La2AgInTe5 (Cmc21) / r2SCAN+rVV10 / electron DOS effective mass 0.95 mₑ / effective density of states in the conduction band at 300 K 2.3e+19 per cm³ / energy of the next conduction band above the lowest one 0.16 eV / mh 0.65 mₑ / density-of-states mass md* for holes 1.1 mₑ / effective DOS Nv (T = 300 K) 3e+19 per cm³
Rh2IrCu (P4/mmm) / r2SCAN meta-GGA / single-crystal elastic constant C11 485 GPa / single-crystal elastic constant C12 137 GPa / single-crystal elastic constant C13 196 GPa / single-crystal elastic constant C33 326 GPa / single-crystal elastic constant C44 168 GPa / single-crystal elastic constant C66 133 GPa
BeVF5 (C2/c) / r2SCAN+U / energy above hull (E_hull) 10 meV/atom / crystal density 3.06 g/cm3
VRuAs (F-43m), H_i center, defect formation energy minimized over growth conditions / r2SCAN with HSE06 band edges (remark: further charges may be stable) / energy of defect formation with the Fermi level at the gap centre 1.53 eV
Lu2BiO2 (I4/mmm), Bi–Lu exchange defect, charge: 0 / r2SCAN meta-GGA / antisite pair formation energy (nearby sites) 7.60 eV
Sc9MgHf2 (P4/mmm) / r2SCAN meta-GGA (remark: metallic, and in good metals electrons carry most of the heat) / bulk-to-shear modulus ratio 1.90 / longitudinal speed of sound 4.74 km s⁻¹ / shear wave velocity 2.64 km s⁻¹ / vm 2.94 km s⁻¹ / characteristic Debye temperature Θ 303 K / κph,min 0.67 W m-1 K-1
Mg6FeO8 (Fm-3m) / r2SCAN meta-GGA / heat of formation -2.66 eV/atom
neptunium diboride (NpB2) (P6/mmm), recoil-free γ-ray resonance absorption by neptunium-237 / r2SCAN meta-GGA / Np isomer shift relative to NpAl2 -18 mm/s
Li2La3Ga2Ge3O5 (R-3m) / Meep, on r2SCAN / extinction ratio of the wire grid at 365 nm 25.1 dB / TM transmittance of the wire-grid polarizer at 365 nm 66 %
t-zirconium dioxide, Fe_i center / r2SCAN with HSE06 band edges (remark: further charges may be stable) / (+4/+3) transition level above the valence band 2.13 eV / (+4/+3) transition level below the conduction band 3.58 eV / (+3/+2) triple donor level above the valence band 2.61 eV / (+3/+2) triple donor level below the conduction band 3.10 eV / (+2/+1) double donor level above the valence band 2.98 eV / (+2/+1) double donor level below the conduction band 2.73 eV
Rb2NaAl6F21 (C2), O_F center, 4c (0.03, 0.65, 0.29) / HSE06 hybrid DFT (remark: By its imaginary polar vibration the perfect crystal would distort at 0 K, and these numbers are for the undistorted form) / (+1/0) donor level above the valence band 1.55 eV / (+1/0) donor level below the conduction band 8.02 eV / (0/-1) acceptor level above the valence band 4.31 eV / (0/-1) acceptor level below the conduction band 5.26 eV
romarchite (tin monoxide), nearest-neighbor N_O–Ga_Sn pair / HSE06 hybrid DFT / metastable (0/-1) acceptor level above the valence band 0.60 eV / metastable (0/-1) acceptor level below the conduction band 0.02 eV / metastable (-1/-2) double acceptor level above the valence band 0.58 eV / metastable (-1/-2) double acceptor level below the conduction band 0.03 eV
GaHf3N2 (P63/mmc) / r2SCAN meta-GGA / density of states at the Fermi energy 0.36 per eV per atom
CrSbF6 (R-3), shear strain of +4.5% between the [1-100] and [0001] directions / r2SCAN meta-GGA (remark: doubtful: it relaxed to a cell whose proportions differ from the given one's by over 8%) / net spin moment 0.38 μ_B/atom
a-C32H13N26Si29 (2.337 g/cc) / r2SCAN+rVV10 (remark: a learned potential made the glass) / tensile modulus 165 GPa / mean coordination number 3.36 / average distance between bonded atoms 1.731 angstrom / formation energy per atom -0.260 eV/atom / pressure -4.0 GPa
TlCuCdS2 (P2/c) / PET-MAD-S 1.6 (machine-learned potential) / shear modulus (VRH average) 8.89 GPa / VRH Young's modulus 23.94 GPa / polycrystalline Poisson's ratio ν (Hill average) 0.346 / vL (polycrystal) 2.524 km s⁻¹ / transverse elastic wave velocity in the polycrystal 1.225 km s⁻¹ / Debye temperature from elastic constants 140.3 K